Y6Bi3As2Te (space group C2/m) by r²SCAN+rVV10 → unscreened Drude ħω_p 2.94 eV, minimum unscreened plasma energy over polarizations 2.73 eV, lowest plasmon frequency 0.75 eV, width of the transparency window above the plasmon 0.00 eV, total solar absorptance of an opaque surface 63 %, daylight transmission at 10 nm thickness 39 %